Calculated properties

WCrP2 (Pmc21) was studied in DFT-r2SCAN, where its cell volume equals 109.8 Å³ and its number of atoms in the cell equals 8.
Within DFT-PBEsol, CuV2O6 (copper metavanadate) (P-1) is found to have a unit-cell volume (Z = 1) of 113.9 Å³ and a volume per atom of 12.66 Å³.
Within DFT-PBEsol, WMoO6 (P21) is found to have a unit-cell volume of 223.5 Å³ and a number of formula units Z of 2.
Within BEEF-vdW, S4ScTa (P2/m) is found to have a conventional cell volume (Z = 1) of 138.8 Å³.
GeNiO3 (R3c) was studied in r2SCAN+U, where its cell volume V (hexagonal axes) equals 283.5 Å³ and its number of formula units Z equals 6.
Within mBEEF, In3AlAsSb3 (P3m1) is found to have a cell volume (8 atoms) of 255.6 Å³ and a volume per atom of 31.95 Å³.
AsCsH2 (C2) was studied in DFT-r2SCAN, where its unit cell volume (8 atoms) equals 191.9 Å³.
Within SCAN, AlCoPtTa (F-43m) is found to have a cell volume (Z = 4) of 231.0 Å³ and a volume per atom of 14.44 Å³.
Within r2SCAN+rVV10, RaPb2Cl6 (P-3m1) is found to have a cell volume V of 272.3 Å³, a number of atoms in the cell of 9 and a volume per atom of 30.26 Å³.
Br4Cl2H2K7Rb (Cm) was studied in DFT-r2SCAN, where its unit cell volume equals 1046 Å³ and its number of atoms in the cell equals 32.
MgCu4As2 (P42/mnm) was studied in DFT-r2SCAN, where its volume of the conventional unit cell (Z = 2) equals 207.2 Å³.
Ti2TaAlC2 (P63/mmc) was studied in DFT-r2SCAN, where its cell volume (12 atoms) equals 155.2 Å³.
Al2CuNi (P-6m2) was studied in DFT-r2SCAN, where its volume of the unit cell (Z = 1) equals 50.90 Å³ and its volume per atom equals 12.72 Å³.
Within PET-OMat-S+D3(BJ) (machine-learned potential), ordered Cd0.5Hg0.5Se (R3m) is found to have a volume of the unit cell (hexagonal axes, 24 atoms) of 698.6 Å³.
Fe4Ge3Si (R3) was studied in DFT-r2SCAN, where its unit cell volume (hexagonal axes) equals 296.2 Å³ and its number of atoms in the cell equals 24.
Within PET-OMat-S (machine-learned potential), As2Mg2Zn (I4/mmm) is found to have a unit cell volume of 236.4 Å³ and a number of atoms in the cell of 10.
Ag2GeHgS3Se (Cm) was studied in DFT-PBEsol, where its volume of the conventional unit cell equals 370.7 Å³ and its number of atoms in the cell equals 16.
Within PET-OMat-S (machine-learned potential), Cs3CuPRb2Sb (R3m) is found to have a unit cell volume (hexagonal axes) of 959.2 Å³, a number of atoms in the cell of 24 and a volume per atom of 39.97 Å³.
Within DFT-PBEsol, O6RuSn2Ta (Fm-3m) is found to have a cell volume (Z = 4) of 499.0 Å³ and a volume per atom of 12.47 Å³.
La2MgZn2 (Cmmm) was studied in DFT-r2SCAN, where its unit cell volume (10 atoms) equals 264.8 Å³.
CeNPt (P4/nmm) was studied in DFT-r2SCAN, where its cell volume V (Z = 2) equals 109.4 Å³ and its volume per atom equals 18.24 Å³.
Within DFT-PBEsol, GdPtAl4Ge2 (R-3m) is found to have a unit cell volume (hexagonal axes, 24 atoms) of 463.3 Å³.
Within DFT-r2SCAN, Ni3Pt2 (R-3m) is found to have a unit cell volume (hexagonal axes, Z = 3) of 193.0 Å³.
YbF2 (ytterbium(II) fluoride) (P4_2/mnm) was studied in DFT-r2SCAN, where its unit-cell volume equals 101.3 Å³ and its number of formula units Z equals 2.